Calculated properties

Mg4VO5 (space group I4/m) by r2SCAN+U → Λ_50 (r2SCAN+U phonon BTE, 300 K) 71.1 nm, four-phonon contribution to the total scattering rate of heat-carrying phonons at 300 K (BTE, r2SCAN+U) 6.2 %, relative increase in r²SCAN+U κ_ph at T = 300 K with isotope scattering switched off 5.2 %